{"compound": "Fe₄TaHf", "space_group": "#216", "method": "DFT-r2SCAN", "absorption cross section per particle volume (C_abs/V) for a small sphere immersed in water, 400 to 700 nm [μm²/μm³]": 11, "absorption cross section per particle volume (C_abs/V) for a small sphere immersed in water, 700 to 1350 nm [μm²/μm³]": 3.3}
{"compound": "CrGaBiO₆", "space_group": "#102", "system": "T = 600 K", "method": "DFT-r2SCAN", "κ_lat [W/m·K]": 3.9, "kL (no isotope scattering) [W/m·K]": 3.9, "phonon thermal conductivity for a grain size of 100 nm [W/m·K]": 3.2, "thermal diffusivity α (lattice only) [mm²/s]": 1.1, "isochoric volumetric heat capacity [MJ/(m³ K)]": 3.50, "mode-heat-capacity-weighted average anharmonic linewidth as a percentage of frequency": 4.6}
{"compound": "amorphous Ti90Zn10 oxide", "method": "r²SCAN+rVV10", "remark": "a learned potential made the glass", "gravimetric density [g/cm³]": 4.109, "E [GPa]": 119.817, "⟨CN_cation⟩": 5.628, "average bond length [Å]": 1.946, "formation energy E_f [eV per atom]": -3.172}
{"compound": "LaBi (100)/HgCdO₂ (100) interface", "method": "r²SCAN+rVV10 with HSE06 band edges", "remark": "this method failed a lab check: a barrier's change between two metals on one substrate", "electron injection barrier [eV]": 0.212, "hole injection barrier [eV]": 1.64}
{"compound": "IrCs₃F₇", "space_group": "#127", "method": "DFT-r2SCAN", "energy above the convex hull [meV per atom]": 1, "cohesive energy (E_coh) [eV per atom]": 3.91, "volumetric mass density [g/cm³]": 5.32, "energy of formation including the spin-orbit interaction [eV per atom]": -2.544}
{"compound": "Ce(H₂PO₂)₃·H₂O", "space_group": "#2", "method": "r²SCAN+rVV10", "number of electrons in occupied 3p states per P atom": 1.8, "centroid of the occupied P 3p PDOS (E_VBM = 0) [eV]": -8.09, "number of electrons in occupied 2p states per O atom": 4.9, "centroid of the occupied O 2p PDOS (E_VBM = 0) [eV]": -5.67}
{"compound": "GaTl₂KI₄", "space_group": "#10", "method": "r²SCAN+rVV10", "energy above the convex hull [meV per atom]": 66, "cohesive energy (E_coh) [eV per atom]": 2.64, "volumetric mass density [g/cm³]": 5.27, "energy of formation including the spin-orbit interaction [eV per atom]": -0.783}
{"compound": "AgLaAs₂", "space_group": "#42", "method": "DFT-r2SCAN", "Im ε_inter at ħω = 0.5 eV": 3.2, "Im ε_inter at ħω = 0.75 eV": 6.8, "Im ε_inter at ħω = 1 eV": 11, "Im ε_inter at ħω = 1.25 eV": 10, "Im ε_inter at ħω = 1.5 eV": 9.2, "Im ε_inter at ħω = 2 eV": 12}
{"compound": "RhV₂C", "space_group": "#166", "method": "DFT-r2SCAN", "reflectivity at 450 nm [%]": 60, "reflectivity at 550 nm [%]": 61, "reflectivity at 633 nm [%]": 64, "reflectivity at 650 nm [%]": 65}
{"compound": "Tl₄CdP₄S", "space_group": "#160", "system": "under 1.5 GPa", "method": "HISS", "V/N [Å3/atom]": 26}
{"compound": "Ca2ZnO3", "space_group": "Cmc21", "system": "at 600 K", "method": "DFT-r2SCAN", "median vg of heat-carrying phonons along the κ_max direction [km s⁻¹]": 3.0, "median lifetime of phonons carrying heat along the best-conducting direction [ps]": 4.6}
{"compound": "NpTlCl₆", "space_group": "#163", "method": "DFT-HSE06", "calculated minimum direct band gap [eV]": 2.08}
{"compound": "Tl3Co2Cl8", "space_group": "C2/m", "method": "r²SCAN+U+rVV10", "electric field gradient Vzz at Co [×10²¹ V/m²]": 3.50, "electric field gradient asymmetry η at the cobalt nucleus": 0.29, "unsigned quadrupole coupling constant (QCC) of Co [MHz]": 35.6, "highest nuclear quadrupole resonance frequency of cobalt [MHz]": 7.56}
{"compound": "Pd₃Ni", "space_group": "#25", "method": "DFT-r2SCAN", "maximum ρλ over the transport axes [×10⁻¹⁶ Ω m²]": 12.5, "spin polarization P of the electric current [%]": 17}
{"compound": "YMgNO", "space_group": "#29", "method": "SevenNet-0 (machine-learned potential)", "B0 [GPa]": 108}
{"compound": "Ga₅ZnO₈", "space_group": "#216", "method": "DFT-r2SCAN", "mean Bader effective charge QB of Zn [e]": 1.29, "mean Bader effective charge QB of Ga [e]": 1.88, "mean Bader effective charge QB of O [e]": -1.34}
{"compound": "Be₄B", "space_group": "#129", "system": "neutral B vacancy (V_B), 40-atom supercell, B-rich conditions", "method": "DFT-HSE06", "remark": "doubtful: it includes the strain energy of another functional's geometry", "formation energy E_f [eV]": 2.4}
{"compound": "ordered Si₀.₂₅Ge₀.₇₅N", "space_group": "#6", "method": "DFT-r2SCAN", "volumetric mass density [g/cm³]": 4.491, "mean distance to the closest neighbouring atom [Å]": 1.799, "unit cell dimension a [Å]": 4.874, "unit-cell edge length b [Å]": 3.013, "cell parameter along the c axis [Å]": 7.605, "lattice angle β of the conventional cell [degrees]": 90.40}
{"compound": "AgScSe₂", "space_group": "#113", "method": "SevenNet-0 (machine-learned potential)", "modulus of rigidity (Hill average) [GPa]": 21.28, "isotropic Young's modulus in the Voigt–Reuss–Hill (VRH) scheme [GPa]": 56.51, "single-crystal elastic constant C11 [GPa]": 80.59, "single-crystal elastic constant C12 [GPa]": 41.87, "single-crystal elastic constant C13 [GPa]": 42.97, "single-crystal elastic constant C33 [GPa]": 75.74}
{"compound": "TaSr₂N₃", "space_group": "#15", "system": "vanadium-on-Ta substitution", "method": "DFT-HSE06", "trap level Et − Ev (3+/4+) [eV]": 0.07, "trap depth Ec − Et (3+/4+) [eV]": 3.45, "trap level Et − Ev (0/3+) [eV]": 0.17, "trap depth Ec − Et (0/3+) [eV]": 3.34, "trap level Et − Ev (−/0) [eV]": 2.86, "trap depth Ec − Et (−/0) [eV]": 0.65}
{"compound": "C₇HClKNO₄", "space_group": "#14", "method": "r²SCAN+rVV10", "electric field gradient Vzz at Cl [×10²¹ V/m²]": 36.0, "electric field gradient asymmetry η at the chlorine nucleus": 0.12, "unsigned quadrupole coupling constant (QCC) of Cl [MHz]": 71.1, "highest nuclear quadrupole resonance frequency of chlorine [MHz]": 35.6}
{"compound": "Ca6RhBi2", "space_group": "P-62m", "method": "r²SCAN+rVV10", "electric field gradient Vzz at Rh [×10²¹ V/m²]": 3.67, "electric field gradient asymmetry η at the rhodium nucleus": 0.00, "electric field gradient Vzz at Bi [×10²¹ V/m²]": -4.41, "electric field gradient asymmetry η at the bismuth nucleus": 0.00, "unsigned quadrupole coupling constant (QCC) of Bi [MHz]": 45.0, "highest nuclear quadrupole resonance frequency of bismuth [MHz]": 7.50}
{"compound": "Al₂K₃As₃", "space_group": "#11", "system": "H interstitial (Hᵢ)", "method": "DFT-HSE06", "trap level Et − Ev (−/+) [eV]": 1.11, "trap depth Ec − Et (−/+) [eV]": 0.98}
{"compound": "Sr4Ag3Sn", "space_group": "Pmm2", "system": "+2% biaxial strain in the (001) plane", "method": "AM05", "DOS within ~0.2 eV of EF [states/eV per atom]": 0.686}